Computed values

IrLaSbO (#129); DFT-r2SCAN; ΔHf: -1.92 eV per atom
CdBeSi₂As₄ (#82); r²SCANh; ΔHf: -0.22 eV per atom
SrCu3Ag2 (P6/mmm); DFT-r2SCAN; ΔHf: -0.04 eV per atom
Sn₃AuAs (#12); r²SCAN+rVV10; ΔHf: -0.04 eV per atom
ordered SnS₀.₅Te₀.₅ (#166); SCAN+rVV10; ΔHf: -0.30 eV per atom
Cu3ZnFe4O12 (Im-3); r²SCAN+U; ΔHf: -1.11 eV per atom
Ru₂Fe₂Ta₃ (#139); DFT-r2SCAN; ΔHf: -0.24 eV per atom
MgBa₂B₂O₆ (#166); vdW-DF-cx; ΔHf: -3.04 eV per atom
Ga₂Sc₃Al₂N₇ (#107); MACE-MPA-0 (machine-learned potential); ΔHf: -1.11 eV per atom
GaTi₂N (#166); DFT-r2SCAN; ΔHf: -1.28 eV per atom
Cd4ZnS3Se2 (Imm2); DFT (LDA); ΔHf: -0.64 eV per atom
Sc₄C₂SbAs (#187); MS-PBEl; ΔHf: -0.85 eV per atom
vacancy-ordered double perovskite cesium hexaiodotellurate(IV); DFT-HSE06; ΔHf: -0.89 eV per atom
In6Rh2Pt (P-3m1); SOGGA11; ΔHf: -0.29 eV per atom
Ga₂Zn₂MnP₄ (#156); r²SCAN+rVV10; ΔHf: -0.41 eV per atom
Ba2HfTiO6 (P4mm); DFT-r2SCAN; ΔHf: -3.53 eV per atom
Ca2AsPS6 (R3); mBEEF (remark: doubtful: it includes the strain energy of another functional's geometry); ΔHf: -1.06 eV per atom
Nd₂SiS (#63); r²SCAN+rVV10; ΔHf: -1.59 eV per atom
InSc₅N₆ (#123); DFT-PBEsol; ΔHf: -1.70 eV per atom
Li2BaSiTe4 (I-42m); DFT-r2SCAN; ΔHf: -1.06 eV per atom
CH₇B₃O (#2); r²SCAN+D3(BJ); ΔHf: -0.14 eV per atom
RhPt2Ga2 (P-3m1); vdW-DF3-opt1; ΔHf: -0.51 eV per atom
PtNiCoV (#47); DFT-r2SCAN; ΔHf: -0.28 eV per atom
CaSnₓRu₁₋ₓO₃ (x = 0.5) (#62), disordered solid solution; DFT-r2SCAN; ΔHf: -2.26 eV per atom